DFT-HSE06 run on LaSc2IrTe6 (Cmc2_1, #36) finished: calculated smallest valence-to-conduction band separation at the same k-point = 1.74 eV, ρ_calc = 6.01 g/cm3, energy above the lowest-energy combination of other phases = 89 meV/atom
DFT-r2SCAN run on InAl5 (C2/m, #12) finished: EFG V_zz (In) = -2.39 ×10²¹ V/m², (V_xx − V_yy)/V_zz at the In site = 0.08, size of the In NMR quadrupolar coupling C_Q = 44.6 MHz, highest-frequency In NQR line = 7.43 MHz
HSE06 with spin–orbit coupling run on BiSbS3 (Pnma, #62), free holes finished: thermoelectric power at 300 K and a carrier density of 1e+18 cm⁻³ = 648 uV/K, thermoelectric power at 300 K and a carrier density of 1e+19 cm⁻³ = 450 uV/K, thermoelectric power at 300 K and a carrier density of 1e+20 cm⁻³ = 253 uV/K, thermoelectric power at 300 K and a carrier density of 1e+21 cm⁻³ = 81 uV/K
r²SCAN+rVV10 run on RuAl (110) bonded to WSi2 (101) (remark: this method failed its lab check) finished: interfacial work of separation = 3.90 J m⁻², W_adh (upper limit 2 × metal surface energy) = 3.90 J m⁻², contact angle (CA) = 64 degrees
r²SCAN+rVV10 run on glassy titanium tantalum aluminum oxide (Ti0.53Ta0.3Al0.17O2.065) (remark: a learned potential made the glass) finished: volumetric mass density = 5.247 g/cm3, elastic modulus = 110.977 GPa, mean number of nearest neighbours around a cation = 5.482, average bond length d_avg = 1.930 Å, per-atom formation energy = -3.184 eV/atom
DFT-r2SCAN run on CoNi9Sb2 (P4/mmm, #123) finished: DOS(E_F) = 0.94 per eV per atom
DFT-r2SCAN run on Fe2WSi (P4/mmm, #123) finished: volume-specific absorption cross-section σ_abs/V of a small sphere in H₂O (400–700 nm) = 12 μm²/μm³, volume-specific absorption cross-section σ_abs/V of a small sphere in H₂O (700–1350 nm) = 3.9 μm²/μm³
DFT-r2SCAN run on Ba6PoO8 (Fm-3m) finished: formation energy relative to the convex hull = 7 meV/atom, E_coh per atom = 4.96 eV/atom, ρ_calc = 5.97 g/cm3, ΔE_f with SOC = -2.447 eV/atom